Simulation summary

## PtS (space group P42/mmc), [001] axis strained uniaxially by -0.5%
HSE06 results
calculated minimum direct band gap: 1.871 eV
measured: PtS (tetragonal, B17, P42/mmc): band gap 0.64 eV (polycrystal, thermal gap, p-type)